According to DFT-r2SCAN, Th7Pt3 in P6_3mc, #186 has a hull distance of 0.0 meV per atom, an atomisation energy per atom of 6.66 eV/atom, a density of states at the Fermi level of 1.13 per eV per atom, a band-structure Sommerfeld coefficient γ_band of 26.5 mJ/(mol K²), a theoretical density of 12.96 g/cm^3 and a DFT+SOC formation energy of -0.806 eV/atom.

According to DFT-r2SCAN, V4CrIr5 in P4/mmm has a hull distance of 43 meV per atom, an atomisation energy per atom of 6.27 eV/atom, a density of states at the Fermi level of 0.97 per eV per atom, a band-structure Sommerfeld coefficient γ_band of 23.0 mJ/(mol K²), a theoretical density of 14.79 g/cm^3 and a DFT+SOC formation energy of -0.493 eV/atom.

According to DFT-r2SCAN, TiV3 in P4/nmm has a hull distance of 23 meV per atom, an atomisation energy per atom of 4.66 eV/atom, a density of states at the Fermi level of 1.14 per eV per atom, a band-structure Sommerfeld coefficient γ_band of 10.80 mJ/(mol K²) and a theoretical density of 5.66 g/cm^3. In experiments on V0.75Ti0.25 (alloy, bcc, Im-3m), the Sommerfeld coefficient is 10.6 mJ/(mol K²) (normal state).

At the DFT-r2SCAN level, BaTl2 in P6_3/mmc, #194 shows a hull distance of 0.0 meV per atom, an atomisation energy per atom of 2.58 eV/atom, a density of states at the Fermi level of 0.12 per eV per atom, a band-structure Sommerfeld coefficient γ_band of 0.84 mJ/(mol K²), a theoretical density of 8.73 g/cm^3 and a DFT+SOC formation energy of -0.566 eV/atom.

At the DFT-r2SCAN level, TiAu4Al in C2/m shows a hull distance of 19 meV per atom, an atomisation energy per atom of 4.07 eV/atom, a density of states at the Fermi level of 0.28 per eV per atom, a band-structure Sommerfeld coefficient γ_band of 3.90 mJ/(mol K²), a theoretical density of 14.37 g/cm^3 and a DFT+SOC formation energy of -0.438 eV/atom.

According to DFT-r2SCAN, RuIrGaGe in F-43m, #216 has a hull distance of 82 meV per atom, an atomisation energy per atom of 5.34 eV/atom, a density of states at the Fermi level of 0.12 per eV per atom, a band-structure Sommerfeld coefficient γ_band of 1.12 mJ/(mol K²), a theoretical density of 13.14 g/cm^3 and a DFT+SOC formation energy of -0.287 eV/atom.

According to DFT-r2SCAN, HfFeAl4 in Pmma, #51 has a hull distance of 141 meV per atom, an atomisation energy per atom of 4.49 eV/atom, a density of states at the Fermi level of 0.35 per eV per atom, a band-structure Sommerfeld coefficient γ_band of 4.98 mJ/(mol K²), a theoretical density of 6.06 g/cm^3 and a DFT+SOC formation energy of -0.260 eV/atom.

At the DFT-r2SCAN level, Sr4Ag in Pm-3m, #221 shows a hull distance of 33 meV per atom, an atomisation energy per atom of 2.10 eV/atom, a density of states at the Fermi level of 0.79 per eV per atom, a band-structure Sommerfeld coefficient γ_band of 9.30 mJ/(mol K²) and a theoretical density of 3.05 g/cm^3.

According to DFT-r2SCAN, ReTcO6 in Fm-3m, #225 has a hull distance of 4 meV per atom, an atomisation energy per atom of 5.47 eV/atom, a density of states at the Fermi level of 0.24 per eV per atom, a band-structure Sommerfeld coefficient γ_band of 4.56 mJ/(mol K²), a theoretical density of 6.03 g/cm^3 and a DFT+SOC formation energy of -1.611 eV/atom.

According to DFT-r2SCAN, ZrGaSn in Cmcm, #63 has a hull distance of 57 meV per atom, an atomisation energy per atom of 4.41 eV/atom, a density of states at the Fermi level of 0.47 per eV per atom, a band-structure Sommerfeld coefficient γ_band of 3.30 mJ/(mol K²), a theoretical density of 7.50 g/cm^3 and a DFT+SOC formation energy of -0.482 eV/atom.

According to r2SCAN+rVV10, Sr2SnSbS5 in Cmc2_1, #36 has a hull distance of 92 meV per atom, an atomisation energy per atom of 4.11 eV/atom, a density of states at the Fermi level of 0.20 per eV per atom, a band-structure Sommerfeld coefficient γ_band of 4.23 mJ/(mol K²), a theoretical density of 4.23 g/cm^3 and a DFT+SOC formation energy of -1.271 eV/atom.

At the DFT-r2SCAN level, YPtIn6 in P4/mmm, #123 shows a hull distance of 148 meV per atom, an atomisation energy per atom of 3.37 eV/atom, a density of states at the Fermi level of 0.22 per eV per atom, a band-structure Sommerfeld coefficient γ_band of 4.08 mJ/(mol K²), a theoretical density of 8.21 g/cm^3 and a DFT+SOC formation energy of -0.349 eV/atom.

According to DFT-r2SCAN, ScZr2NbC4 in P2/m, #10 has a hull distance of 24 meV per atom, an atomisation energy per atom of 7.39 eV/atom, a density of states at the Fermi level of 0.14 per eV per atom, a band-structure Sommerfeld coefficient γ_band of 2.64 mJ/(mol K²) and a theoretical density of 6.17 g/cm^3.

According to DFT-r2SCAN, Na2GdOsO6 in C2/m, #12 has a hull distance of 31 meV per atom, an atomisation energy per atom of 5.14 eV/atom, a density of states at the Fermi level of 0.30 per eV per atom, a band-structure Sommerfeld coefficient γ_band of 7.2 mJ/(mol K²), a theoretical density of 6.28 g/cm^3 and a DFT+SOC formation energy of -2.016 eV/atom.

According to r2SCAN+U+rVV10, MoIBr3 in C2/m, #12 has a hull distance of 199 meV per atom, a density of states at the Fermi level of 0.51 per eV per atom, a band-structure Sommerfeld coefficient γ_band of 5.95 mJ/(mol K²), a theoretical density of 5.09 g/cm^3 and a DFT+SOC formation energy of -0.518 eV/atom.

At the DFT-r2SCAN level, Nb8Fe2PdSb4 in I-42m, #121 shows a hull distance of 56 meV per atom, an atomisation energy per atom of 5.28 eV/atom, a density of states at the Fermi level of 0.39 per eV per atom, a band-structure Sommerfeld coefficient γ_band of 14.0 mJ/(mol K²), a theoretical density of 8.71 g/cm^3 and a DFT+SOC formation energy of -0.272 eV/atom.